DFT results

Pd$_4$Au$_3$Ag$_2$Cd$_3$ (P$\bar{3}$m1, trigonal); PET-OMat-S (machine-learned potential); conventional cell volume: 211.2 Å³; number of atoms in the cell: 12
rock salt LiCl; optB88-vdW; conventional cell volume: 133.1 Å³; number of atoms in the cell: 8